{"formula": "rhombohedral Fe6CoPd12 intermetallic", "sg": "No. 148", "xc": "r²SCAN", "formation energy [eV per atom]": -0.1}
{"formula": "orthorhombic Pd6AlPb intermetallic", "sg": "No. 38", "xc": "GGA-PBEsol", "formation energy [eV per atom]": -0.4}
{"formula": "orthorhombic LiZn2O2F", "sg": "No. 36", "xc": "r²SCAN", "formation energy [eV per atom]": -2.0}
{"formula": "hexagonal YNiIn intermetallic", "sg": "No. 189", "xc": "r²SCAN", "formation energy [eV per atom]": -0.5}